Calculated properties

At the r2SCAN+rVV10 level, Pr<sub>4</sub>OsAg [F-43m] (remark: 4f moments left out) shows a magnetic moment of 0.0 μB/atom.
At the r²SCAN level, ScMgCu<sub>4</sub> [F-43m] shows a magnetic moment of 0.0 μB/atom.